compound; space group; functional; remark; M_tot [μB per formula unit]
BiPtSe; No. 156; r2SCAN+rVV10; -; 0.00
Cu3Au-type MnNi3; -; DFT-r2SCAN; -; 5.55
Cs2Ba5Au10Sn2; R-3m; DFT-PBE; -; 0.00
NbOSBr; C2/m; r2SCAN+rVV10; -; 0.00
Ru8FePt7Bi8; Fm-3m; DFT-PBE; -; 0.00
LuGa; Cmcm; DFT-r2SCAN; -; 0.19
NbNiRuZn; F-43m; DFT-r2SCAN; -; 0.71
Fe3Ir4Ga; P4/mmm; DFT-PBEsol; -; 11.89
Pd3Cu19Ag2Au12; C2/m; DFT-r2SCAN; -; 0.00
Co3MnO6; No. 146; r2SCAN+U; -; 0.00
InO6RuSr2; No. 225; DFT-HSE06; not the ground state; 3.0
Nb2ReSe8W; No. 25; DFT (LDA); -; 0.00